HfZr2N3 [P-3m1]
functional: PET-MAD-S 1.6 (machine-learned potential)
volume of the conventional unit cell (Z = 2): 144.0 Å³
volume per atom: 12.00 Å³

TiHfCN [P3m1, #156]
functional: PET-OMAD-S (machine-learned potential)
volume of the conventional unit cell: 44.60 Å³
number of formula units Z: 1

BaHSBr [P6_3mc, #186]
functional: PBEsol
volume of the conventional unit cell: 227.9 Å³
number of formula units Z: 2

Bi3SbS4F4 [Pm, #6]
functional: HSE06+D3(BJ)
volume of the conventional unit cell: 215.8 Å³
number of atoms in the cell: 12

strontium lead hafnium oxide SrPbHf2O6 [I-42m, #121]
functional: PBEsol
volume of the conventional unit cell: 270.9 Å³
number of atoms in the cell: 20

TaAu [P4/mmm]
functional: EAM (force field)
remark: doubtful: it relaxed to a cell whose proportions differ from the given one's by over 8%
volume of the conventional unit cell: 35.86 Å³
number of atoms in the cell: 2

Al4As3Sb [Cm, #8]
functional: PET-OMAD-S (machine-learned potential)
volume of the conventional unit cell: 389.5 Å³
number of formula units Z: 2

Pb2Y15In15O48 [P1]
functional: r2SCANh
volume of the conventional unit cell: 1038 Å³
number of atoms in the cell: 80

SnPbSSe [R3m, #160]
functional: PBEsol
volume of the conventional unit cell (hexagonal axes): 310.9 Å³
number of atoms in the cell: 12
volume per atom: 25.91 Å³

lithium vanadium oxide LiV3O8 [P2_1/m, #11]
functional: PBE0
volume of the conventional unit cell (24 atoms): 272.4 Å³

SnRb2I2Br4 [I4/m, #87]
functional: r2SCAN+rVV10
volume of the conventional unit cell (Z = 2): 650.7 Å³

Pt2Al3 [P-3m1]
functional: MEAM (force field)
volume of the conventional unit cell (Z = 1): 81.16 Å³

Ni8Pd2Co4FeMn [Fmmm, #69]
functional: PBEsol
volume of the conventional unit cell (Z = 4): 711.4 Å³

Bi2GeS5 [Cmc2_1, #36]
functional: r2SCAN+rVV10
volume of the conventional unit cell: 785.9 Å³
number of atoms in the cell: 32

cobalt nickel germanide CoNi5Ge3 [Amm2, #38]
functional: PBEsol
volume of the conventional unit cell: 206.4 Å³
number of atoms in the cell: 18
volume per atom: 11.47 Å³

Ba2In [Pnma]
functional: r2SCAN
volume of the conventional unit cell: 530.8 Å³
number of formula units Z: 4